Calculated properties

NaB15 in Imma | r2SCAN0 | calculated least direct gap: 1.31 eV
tetragonal scheelite bismuth orthovanadate in I41/a, missing O atom (Va_O) | DD-RSH-CAM (remark: further charges may be stable) | transition level above valence band (+2/+1): 1.89 eV | transition level below conduction band (+2/+1): 2.01 eV
BaMgSi in P4/nmm | r2SCAN, quasi-harmonic to first order | mean linear thermal expansion at 300 K by r2SCAN: 15.4 10⁻⁶/K | mean linear thermal expansion from 300 to 1000 K by r2SCAN: 16.0 10⁻⁶/K | mean Grüneisen parameter at 300 K by r2SCAN: 1.19 | thermal pressure coefficient at 300 K by r2SCAN: 1.62 MPa/K | thermal expansion along a at 300 K by r2SCAN: 16.4 10⁻⁶/K | thermal expansion along b at 300 K by r2SCAN: 16.4 10⁻⁶/K
ordered Cd0.5Zn0.5S in R3m, uniaxial [0001] strain of -2.4%, laterally clamped | DFT (r2SCAN) | calculated smallest direct gap: 1.930 eV
Ta8Nb5 in P-1 | DFT-PBEsol | density of states within about 0.4 eV of the Fermi level: 1.298 states/eV per atom
Mg2ZrO3 in P-3m1 | DFT (r2SCAN) | calculated band gap: 0.29 eV
Hg2MgCd5Te8 in Pm | DFT-PBEsol (remark: doubtful: the gap is so narrow that the bands may be inverted) | mean electron effective mass: 0.03 electron masses
rhombohedral Ba3As2O8 (01-12)/orthorhombic AgCuS (010) | r2SCAN+rVV10 | work of separation: 0.745 J/m² | shortest distance across: 1.89 Å | interface dipole: -1.50 eV